Calculated properties

With r2SCAN + spin-orbit coupling, we obtain for holes in SrAg6F8 (space group R-3) (remark: The undoped crystal's own electrons and holes change the coefficient by 10 μV/K or more up to 10¹⁸ per cm³ at 600 K and up to 10¹⁹ at 900 K, and the second set's often at heavier doping and lower temperature too. Those values, of which some even have their sign reversed, hang on the gap, and on giving electrons and holes the same relaxation time. r2SCAN usually makes a gap too narrow. HSE06 gives these bands a gap of 2.39 eV; The holes are so heavy that they may hop rather than move in bands, which the calculation assumes) a highest power factor over relaxation time (300 K) of 2.2 ×10¹⁰ W/(m K² s), a highest power factor over relaxation time (600 K) of 3.6 ×10¹⁰ W/(m K² s) and a highest power factor over relaxation time (900 K) of 4.5 ×10¹⁰ W/(m K² s).